Simulation summary

Within HSE06 hybrid DFT, NaTl2MoF6 (Fm-3m) is found to have an electronic permittivity of 2.85, a refractive index of 1.69, a birefringence of 0.000, a reflectance below the gap of 0.065 and an electronic polarisability of 14.5 Å³ per formula unit. Within r2SCAN+U and HSE06, V2CaO4 (C222_1) is found to have an electronic permittivity of 4.93, an ionic permittivity of 10.1, a refractive index of 2.22, a birefringence of 0.161, a reflectance below the gap of 0.144 and an electronic polarisability of 10.0 Å³ per formula unit. Within r2SCAN and HSE06, Na3OsO6H2 (P2_1/m) is found to have an electronic permittivity of 2.98, an ionic permittivity of 4.94, a refractive index of 1.73, a birefringence of 0.097, a reflectance below the gap of 0.071 and an electronic polarisability of 13.0 Å³ per formula unit. Within HSE06 hybrid DFT, BiAsO3 (P21/c) is found to have an electronic permittivity of 4.86, a refractive index of 2.20, a birefringence of 0.084, a reflectance below the gap of 0.141 and an electronic polarisability of 10.0 Å³ per formula unit.